DFT-r2SCAN run on BaAl2 (C2/m) finished: unscreened plasma energy of free electrons = 3.17 eV, least unscreened plasma energy over polarisations = 2.37 eV, lowest plasmon = 10.61 eV, sunlight absorbed by an opaque piece = 50 %, daylight through a 10 nm film = 25 %, width of hyperbolic range = 0.00 eV
DFT-PBEsol run on Ti5Co2NiC5 (Pmma) finished: density = 5.95 g/cm³, energy above competing phases = 72 meV/atom, states at Fermi level = 0.55 per eV per atom
DFT-r2SCAN run on RhSb/InAlAs2(001) metal-semiconductor junction finished: interface energy = 0.86 J/m²
DFT-r2SCAN run on Ni6Ge2P (P-62m) finished: interband ε2 (0.5 eV) = 16, interband ε2 (0.75 eV) = 20, interband ε2 (1 eV) = 29, interband ε2 (1.25 eV) = 36, interband ε2 (1.5 eV) = 38, interband ε2 (2 eV) = 23